With DFT (r2SCAN), we obtain for ordered MgS₀.₈Te₀.₂ (I4̄m2) (+1.5% (001) biaxial strain) a mean atomic volume of 24.8 Å^3/atom.

With r2SCAN+rVV10, we obtain for Pnma Ca2Sn(001) on I41/amd TiO2(101) a separation work of 1.43 J/m^2, a minimum interfacial distance of 2.18 angstrom and an interfacial dipole of -2.37 eV.

With DFT (r2SCAN), we obtain for π-gadolinium borate (C2/c) (600 K) a cutoff frequency for 50% of the phonon heat transport of 60 cm^-1 and a cutoff frequency for 90% of the phonon heat transport of 159 cm^-1.

Calculations on Tl2TmNpSe4 (P2/m) with hybrid DFT (HSE06) (remark: 4f levels left out) yield a theoretical direct gap Eg^dir of 1.77 eV.

With hybrid DFT (HSE06), we obtain for AgCoF₅ (C2/c) a theoretical direct gap Eg^dir of 2.91 eV.

Calculations on Pd₈SiTe₂ (C2/m) with DFT (r2SCAN) yield an electric field gradient Vzz at Si of -2.12 ×10²¹ V/m², a silicon electric field gradient (EFG) asymmetry parameter of 0.83, an electric field gradient Vzz at Te of 5.04 ×10²¹ V/m² and a tellurium electric field gradient (EFG) asymmetry parameter of 0.89.

Calculations on a (211)-oriented SmNiB₄ surface (I4/mmm) (treated as non-magnetic) with DFT (r2SCAN) yield a surface energy per unit area of 2.30 J/m^2.

Calculations on PbHgS₂ (P4/mmm) with PET-MAD-S 1.6 (machine-learned potential) yield a mean atomic volume of 24.1 Å^3/atom.

Calculations on C₁₀H₁₁Cl₄GaN₂ (Cmc2₁) with r2SCAN+rVV10 yield a distance to the convex hull of 172 meV atom⁻¹, a cohesive energy of the solid of 4.62 eV per atom and a crystallographic density Dx of 1.75 g cm⁻³.

Calculations on CeCoF6 (R-3m) with r2SCAN+U yield a distance to the convex hull of 48 meV atom⁻¹ and a crystallographic density Dx of 3.54 g cm⁻³.

Calculations on Ba₆RhN₂Cl₃ (C2/m) with hybrid DFT (HSE06) yield a theoretical direct gap Eg^dir of 1.94 eV and a theoretical band gap with SOC of 1.87 eV.

Calculations on PdTeI₂ (P1̄) with r2SCAN with spin–orbit coupling (remark: The undoped crystal's own electrons and holes change the coefficient by 10 μV/K or more up to 10¹⁸ per cm³ at 300 K, up to 10²⁰ at 600 K and up to 10²⁰ at 900 K, and the second set's often at heavier doping and lower temperature too. Those values, of which some even have their sign reversed, hang on the gap, and on giving electrons and holes the same relaxation time. r2SCAN usually makes a gap too narrow. HSE06 gives these bands a gap of 0.49 eV) yield an intrinsic S at 300 K of -140 μV/K, an intrinsic S at 600 K of -86 μV/K and an intrinsic S at 900 K of -74 μV/K.